formula  symmetry  system  method  result
cubic Sm3DyN4  Pm-3m, no. 221  -  r2SCAN  average electron effective mass 0.16 m0
AuAsO4  C2/c  at 300 K  r2SCAN  3rd-order/2nd-order force ratio in percent for thermal displacements with classical statistics 15; 4ph percentage of the scattering rate of heat-carrying modes 26; 100 × κC/(κP + κC) 3